Computed values

PBE run on ZrSiC₂ (P6₃mc) finished: cell volume V = 107.5 Å³, number of formula units Z = 2
PBEsol run on IrRh₄ (I4/m) finished: unit-cell volume (Z = 2) = 136.0 Å³, volume per atom = 13.60 Å³